r2SCAN+rVV10 run on Hg2GeSe4 (I-4) finished: per-atom electron population of the occupied Hg(5d) states = 10, barycentre of the filled part of the Hg 5d band referenced to the valence band edge E_v = -6.46 eV, per-atom electron population of the occupied Ge(4s) states = 1.3, barycentre of the filled part of the Ge 4s band referenced to the valence band edge E_v = -9.64 eV, per-atom electron population of the occupied Ge(4p) states = 2.3, per-atom electron population of the occupied Se(4p) states = 4.6
r2SCAN run on Zr6Zn6N (Fd-3m) (remark: metallic, and in good metals electrons carry most of the heat) finished: Pugh ratio (K/G) = 1.87, longitudinal speed of sound = 5.35 km s⁻¹, shear wave velocity = 2.99 km s⁻¹, average elastic wave velocity v_m = 3.33 km s⁻¹, T_D = 388 K, amorphous limit of the lattice thermal conductivity = 0.96 W/(m K)
r2SCAN run on PdPtGa2 (Fm-3m) finished: shear modulus G = 24.3 GPa, tensile modulus = 69.6 GPa
r2SCAN run on SrLaLiSTe2 (Cmcm) finished: electron effective mass m* = 0.48 mₑ
PET-OMAD-S+D3(BJ) (machine-learned potential) run on HfTeSe4 (P2/m), free-standing 2D crystal, 3 layers thick finished: cleavage energy = 0.6 J m-2
r2SCAN+rVV10 run on C13H13AgN2O2S (P-1) finished: elastic stiffness C24 = 6.4 GPa, elastic stiffness C25 = -1.4 GPa, elastic stiffness C26 = 2.5 GPa, elastic stiffness C34 = 7.3 GPa, elastic stiffness C35 = -2.7 GPa, elastic stiffness C36 = -1.3 GPa
optPBE-vdW run on hexagonal YGaO3 (P6_3cm), Mn replacing Ga, on 1 of 6 sublattice sites finished: substitution energy = 0.3 eV
r2SCAN+rVV10 run on PaO2Br (Cmcm) finished: monolayer electron affinity = 5.09 eV, geometric thickness of one layer (without vdW radii) = 7.55 angstrom, relaxation strain of the exfoliated layer = 0.0 %, centre-to-centre layer separation in the crystal = 10.12 angstrom, shortest distance between atoms in adjacent layers = 3.88 angstrom